DFT results

Calculations on P42/mnm MgF2(100)/P63/mmc MoTe2(0001) with r2SCAN+rVV10 with HSE06 band edges yield a valence offset (film less substrate) of -5.94 eV and a conduction offset (film less substrate) of 2.48 eV.
With HSE06, we obtain for P-4m2 AlInP2(100) [zincblende (110)]/I-42d ZnSiAs2(110) (remark: not checked against measurements) a valence offset (film less substrate) of -0.49 eV and a conduction offset (film less substrate) of 0.00 eV.
With r2SCAN+rVV10 with dielectric-dependent hybrid r2SCAN band edges, we obtain for F-43m GaP(110)/I-42d CuGaSe2(110) a valence offset (film less substrate) of -0.33 eV.
Calculations on F-43m GaSb(110)/Cmcm NaAlF4(010) with r2SCAN+rVV10 with HSE06 band edges yield a valence offset (film less substrate) of 5.10 eV and a conduction offset (film less substrate) of -3.58 eV.
With r2SCAN+rVV10 with HSE06 band edges, we obtain for P63mc CdS(10-10)/P21/c HfO2(11-1) a valence offset (film less substrate) of 1.89 eV and a conduction offset (film less substrate) of -1.59 eV.
Calculations on Pca21 Bi2MoO6(100)/P-4m2 AlGaAs2(112) [zincblende (110)] with r2SCAN+rVV10 with HSE06 band edges yield a valence offset (film less substrate) of -2.73 eV and a conduction offset (film less substrate) of -1.43 eV.
Calculations on P63mc GaN(0001)A/Fm-3m CaF2(111) with r2SCAN+rVV10 with HSE06 band edges yield a valence offset (film less substrate) of 2.16 eV and a conduction offset (film less substrate) of -4.14 eV.
Calculations on Fm-3m RbCl(110)/R-3m RbLaO2(10-14) with r2SCAN+rVV10 with HSE06 band edges yield a valence offset (film less substrate) of -2.09 eV and a conduction offset (film less substrate) of -0.548 eV.
Calculations on P-43m Cu3TaSe4(100)/I41/a BaMoO4(001) with r2SCAN+rVV10 with HSE06 band edges yield a valence offset (film less substrate) of 2.94 eV and a conduction offset (film less substrate) of -0.191 eV.
With r2SCAN+rVV10 with HSE06 band edges, we obtain for I-42d CuGaTe2(103) on I-42d CuInTe2(103), fit 2 (remark: not checked against measurements) a valence offset (film less substrate) of 0.07 eV and a conduction offset (film less substrate) of 0.44 eV.
Calculations on P63/mmc MoS2(0001)/P-1 Ca2V2O7(001) with r2SCAN+rVV10 with HSE06 band edges yield a valence offset (film less substrate) of 1.89 eV and a conduction offset (film less substrate) of -1.18 eV.
Calculations on Ia-3 Dy2O3(110) on Ia-3 In2O3(110) with r2SCAN+rVV10 with HSE06 band edges (remark: 4f levels left out) yield a valence offset (film less substrate) of -0.257 eV and a conduction offset (film less substrate) of 2.63 eV.
With r2SCAN+rVV10 with HSE06 band edges, we obtain for I-42d CdSiAs2(101)/F-43m TaRuSb(110) a valence offset (film less substrate) of -0.19 eV and a conduction offset (film less substrate) of 0.01 eV.
Calculations on F-43m LiAlGe(110)/F-43m LiAlSi(110) with r2SCAN+rVV10 with HSE06 band edges yield a valence offset (film less substrate) of 0.247 eV and a conduction offset (film less substrate) of 0.109 eV.
Calculations on Pnma Ca2Sn(001)/F-43m ZnS(100) with r2SCAN+rVV10 with HSE06 band edges yield a valence offset (film less substrate) of 2.51 eV and a conduction offset (film less substrate) of -0.51 eV.
With r2SCAN+rVV10 with HSE06 band edges, we obtain for Fm-3m PbTe(111) on P63/mmc MoSe2(0001) a valence offset (film less substrate) of 0.806 eV.
Calculations on Fdd2 PtF4(010)/Fd-3m Si(100), lattice match 2 with r2SCAN+rVV10 with HSE06 band edges yield a valence offset (film less substrate) of -2.44 eV and a conduction offset (film less substrate) of -0.258 eV.
Calculations on I41/amd GdVO4(100)/Fm-3m PbTe(110) with r2SCAN+rVV10 with HSE06 band edges (remark: 4f levels left out) yield a valence offset (film less substrate) of -3.73 eV.
Calculations on Pna21 ZnCl2(100)/P4/nmm CaHBr(001), lattice match 2 with r2SCAN+rVV10 with HSE06 band edges yield a valence offset (film less substrate) of -1.60 eV and a conduction offset (film less substrate) of -1.19 eV.
Calculations on P-4m2 AlGaAs2(112) [zincblende (110)]/P-4m2 AlInP2(112) [zincblende (110)], lattice match 2 with r2SCAN+rVV10 (remark: not checked against measurements) yield a valence offset (film less substrate) of 0.37 eV and a conduction offset (film less substrate) of -0.06 eV.
Calculations on R-3m KSmS2(10-14)/F-43m InP(110) with r2SCAN+rVV10 with HSE06 band edges (remark: 4f levels left out) yield a valence offset (film less substrate) of -1.23 eV and a conduction offset (film less substrate) of 0.476 eV.
Calculations on P63/mmc Li3As(10-10) on F-43m BP(110) with r2SCAN+rVV10 with HSE06 band edges yield a valence offset (film less substrate) of 0.252 eV and a conduction offset (film less substrate) of -0.616 eV.
Calculations on Fm-3m Tl2PtCl6(111)/Fm-3m HfO2(111) with r2SCAN+rVV10 with HSE06 band edges yield a valence offset (film less substrate) of -0.153 eV and a conduction offset (film less substrate) of -3.02 eV.
With r2SCAN+rVV10 with HSE06 band edges, we obtain for R-3m Sb2Te3(0001) on P63mc CdSe(0001)A a valence offset (film less substrate) of 0.437 eV and a conduction offset (film less substrate) of -0.809 eV.
Calculations on I-42m Cu2ZnGeS4(001)/R-3m GeSb2Te4(0001) with r2SCAN+rVV10 with HSE06 band edges yield a valence offset (film less substrate) of -0.325 eV and a conduction offset (film less substrate) of 1.11 eV.
Calculations on C2/c GdNbO4(110)/Pnna BiTaO4(100) with r2SCAN+rVV10 with HSE06 band edges (remark: 4f levels left out) yield a valence offset (film less substrate) of 0.15 eV and a conduction offset (film less substrate) of 1.12 eV.
With r2SCAN+rVV10 with HSE06 band edges, we obtain for Fdd2 Ba3P4(010) on I-42d CuInTe2(103) a valence offset (film less substrate) of -0.27 eV and a conduction offset (film less substrate) of -0.03 eV.
With r2SCAN+rVV10 with HSE06 band edges, we obtain for Fm-3m CaS(100)/C2/c Ba2ZnO3(001) a valence offset (film less substrate) of 0.523 eV and a conduction offset (film less substrate) of -0.551 eV.
Calculations on Fm-3m MgO(100)/R-3m RbSmO2(0001) with r2SCAN+rVV10 with HSE06 band edges (remark: 4f levels left out) yield a valence offset (film less substrate) of -3.69 eV and a conduction offset (film less substrate) of -1.88 eV.
With r2SCAN+rVV10 with HSE06 band edges, we obtain for P42/mnm MgF2(100)/Fm-3m ZrO2(110), lattice match 3 a valence offset (film less substrate) of -3.01 eV and a conduction offset (film less substrate) of 1.62 eV.
Calculations on I-42d CdSiAs2(110)/I-42d ZnGeAs2(110) with HSE06 (remark: not checked against measurements) yield a valence offset (film less substrate) of -0.27 eV and a conduction offset (film less substrate) of 0.15 eV.
With r2SCAN+rVV10 with HSE06 band edges, we obtain for I41/amd CaCrO4(100) on C2/m HgCdO2(100) a valence offset (film less substrate) of -1.58 eV and a conduction offset (film less substrate) of 0.133 eV.